DFT results

Crystal; Space group; System; Functional; Remark; Result
Ca₂Rh₃As; R-3m, #166; silver incorporated on the rhodium sublattice (AgRh), 1 out of 12; HSE; -; density of states N(E) averaged over approximately EF ± 0.4 eV 0.351 states/eV per atom
CaWO₃; P2₁/c, #14; -; SCAN+rVV10; -; density of states N(E) averaged over approximately EF ± 0.4 eV 0.261 states/eV per atom
NiCr2Te4; I41/amd; -; GGA-PBEsol; -; "density of states N(E) averaged over approximately EF ± 0.4 eV 0.590 states/eV per atom; electron spin polarization in an energy window around EF 20.77 %; highest spin magnetic moment among all atomic sites 2.841 Bohr magnetons"
Nb₂Ir₉Rh; P4/mmm, #123; neutral iridium-site vacancy (VIr) (site 4 of 4), supercell of 48 atoms; optPBE-vdW; -; density of states N(E) averaged over approximately EF ± 0.4 eV 0.830 states/eV per atom
Fe₆Mn₂Co; R-3, #148; -; PBEsol+SOC; -; "density of states N(E) averaged over approximately EF ± 0.4 eV 1.128 states/eV per atom; highest spin magnetic moment among all atomic sites 2.091 Bohr magnetons; maximum absolute m_orb over all atomic sites 0.074 Bohr magnetons; formation energy referenced to the P-3m1 phases of Fe₂Co and Fe₂Mn 7.525 meV per atom"
PdCu₁₅; P-6m2, #187; -; HSE12s; -; density of states N(E) averaged over approximately EF ± 0.4 eV 0.242 states/eV per atom
LaYIr₂As₂; Imm2, #44; 1/1 SL; vdW-DF-cx; -; density of states N(E) averaged over approximately EF ± 0.4 eV 0.571 states/eV per atom
SrPt₃Si₂; P6₃/mmc, #194; -; rev-vdW-DF2; doubtful; density of states N(E) averaged over approximately EF ± 0.4 eV 0.413 states/eV per atom
Lu6N3S2O; C2/m; -; r2SCAN+rVV10; -; density of states N(E) averaged over approximately EF ± 0.4 eV 0.240 states/eV per atom
Mo₃ReS₆Te₂; P1, #1; chlorine incorporated on the sulfur sublattice (ClS) (site 6 of 6), 1 out of 12; r2SCAN+D3(BJ); -; density of states N(E) averaged over approximately EF ± 0.4 eV 0.212 states/eV per atom
Pt₅Cu; Amm2, #38; -; AM05; -; density of states N(E) averaged over approximately EF ± 0.4 eV 1.382 states/eV per atom
Zr4ZnN3; P63/mmc; neutral Zn interstitial, 48-atom cell; r²SCAN; -; density of states N(E) averaged over approximately EF ± 0.4 eV 0.304 states/eV per atom
Zn₂In₂GaGe; P-1, #2; P-1 ordering, 33% unlike pairs; r2SCAN+SOC; -; density of states N(E) averaged over approximately EF ± 0.4 eV 0.333 states/eV per atom
Mn2PtAl3; Pmmm; spins parallel; GGA-PBEsol; -; "density of states N(E) averaged over approximately EF ± 0.4 eV 0.683 states/eV per atom; electron spin polarization in an energy window around EF -54.84 %; highest spin magnetic moment among all atomic sites 1.472 Bohr magnetons"
TiNi₂Si₃; I4/mmm, #139; palladium incorporated on the nickel sublattice (PdNi) (5-fold site), 1 out of 16; HSE; -; density of states N(E) averaged over approximately EF ± 0.4 eV 0.318 states/eV per atom
Ba₂YFe₃O₈; P4/mmm, #123; bromine incorporated on the oxygen sublattice (BrO) (site 1 of 3), with 6.25% bromine; r2SCAN+rVV10; not the ground state; "density of states N(E) averaged over approximately EF ± 0.4 eV 0.095 states/eV per atom; electron spin polarization in an energy window around EF -25.24 %; net μ_spin per cell 28.55 Bohr magnetons; highest spin magnetic moment among all atomic sites 3.817 Bohr magnetons"
BaPtSn2Si; I4mm; -; GGA-PBEsol; -; "density of states N(E) averaged over approximately EF ± 0.4 eV 0.315 states/eV per atom; isotropic shear modulus μ (Hill approximation) 41.24 GPa; E_VRH 105.1 GPa; elastic modulus C11 129.7 GPa; elastic modulus C12 42.55 GPa; elastic modulus C13 57.31 GPa"
MnPd6Bi; P4/mmm; Ni substituting for Pd (next to 2 Bi, 2 Mn and 8 Pd), 1 in 24; r²SCAN; -; "density of states N(E) averaged over approximately EF ± 0.4 eV 0.562 states/eV per atom; electron spin polarization in an energy window around EF -10.54 %; net μ_spin per cell 20.54 Bohr magnetons; highest spin magnetic moment among all atomic sites 4.334 Bohr magnetons"
CrAu₂Ni; I-4m2, #119; -; OFR2; -; "density of states N(E) averaged over approximately EF ± 0.4 eV 0.863 states/eV per atom; highest spin magnetic moment among all atomic sites 3.386 Bohr magnetons"
Ti3Nb2Ge3; P63/mcm; neutral Nb-on-Ge antisite, 32-atom cell; r2SCAN+SOC; -; density of states N(E) averaged over approximately EF ± 0.4 eV 0.701 states/eV per atom
ZnIr₂Sn₂; P-3m1, #164; neutral antisite iridium on the zinc sublattice (IrZn), supercell of 30 atoms; r²SCAN; -; density of states N(E) averaged over approximately EF ± 0.4 eV 0.410 states/eV per atom
Fe₇InC₂; Fm-3m, #225; -; GGA-PBEsol; -; "density of states N(E) averaged over approximately EF ± 0.4 eV 1.067 states/eV per atom; electron spin polarization in an energy window around EF -46.64 %; isotropic shear modulus μ (Hill approximation) 67.93 GPa; E_VRH 186.5 GPa; elastic modulus C11 412.1 GPa; elastic modulus C12 161.2 GPa"
TaNb₂WSe₈; Imm2, #44; -; rev-vdW-DF2; -; density of states N(E) averaged over approximately EF ± 0.4 eV 0.617 states/eV per atom
Hf₃Te; I-4, #82; -; MS1; -; density of states N(E) averaged over approximately EF ± 0.4 eV 0.661 states/eV per atom
Mg₂PdBi; P4/mmm, #123; neutral antisite palladium on the magnesium sublattice (PdMg), supercell of 32 atoms; HSE; -; density of states N(E) averaged over approximately EF ± 0.4 eV 0.287 states/eV per atom
Ti₅WRu₆; Immm, #71; -; LDA; -; density of states N(E) averaged over approximately EF ± 0.4 eV 0.833 states/eV per atom
Sr₆TaO₈; Fm-3m, #225; (001) plane strained biaxially by -1%; HSE; -; density of states N(E) averaged over approximately EF ± 0.4 eV 0.236 states/eV per atom
C54 titanium disilicide; -; -; SOGGA; -; density of states N(E) averaged over approximately EF ± 0.4 eV 0.357 states/eV per atom
Sn₃SiCGe₃; Amm2, #38; -; GGA-PBEsol; -; "density of states N(E) averaged over approximately EF ± 0.4 eV 0.236 states/eV per atom; isotropic shear modulus μ (Hill approximation) 27.19 GPa; E_VRH 71.29 GPa; max. Γ phonon freq. (computed cell) 488.3 cm⁻¹; polycrystalline Poisson's ratio ν (Hill average) 0.311; empirically predicted hardness HV 4.105 GPa"
Al₃B₄N₄P₃; Imm2, #44; -; rev-vdW-DF2; doubtful; density of states N(E) averaged over approximately EF ± 0.4 eV 0.147 states/eV per atom
WSi₂C₃; P3m1, #156; tin incorporated on the carbon sublattice (SnC) (next to 1 Si and 3 W), with 16.7% tin; MS2; -; density of states N(E) averaged over approximately EF ± 0.4 eV 0.342 states/eV per atom
AlB2-type magnesium diboride; -; cobalt incorporated on the magnesium sublattice (CoMg), 1 out of 8; r2SCAN+rVV10; -; density of states N(E) averaged over approximately EF ± 0.4 eV 0.220 states/eV per atom